Simulation summary

DFT (LDA) gives tetragonal CaSn₂Cu₃O₆ (calcium tin copper oxide) (P4mm, No. 99) a unit cell volume of 169.9 Å³ and a number of formula units Z of 1. r²SCAN+rVV10 predicts that monoclinic C₉H₁₆BNS (Cc, No. 9) has a unit cell volume of 1008 Å³ and a number of atoms in the cell of 112.